Ni2Pd in P-3m1, no. 164; PET-OMat-S (machine-learned potential); unit cell volume: 37.48 Å³; number of atoms in the cell: 3
AgCaSi2Zn in C2, no. 5; SevenNet-l3i5 (machine-learned potential); unit cell volume (30 atoms): 560.8 Å³
BrCa4Cl3Se2 in Cm, no. 8; PBEsol; volume of the unit cell: 559.4 Å³; number of formula units Z: 2
Ca2Pd4As3 in I-4m2; r²SCAN; unit-cell volume (18 atoms): 355.1 Å³; volume per atom: 19.73 Å³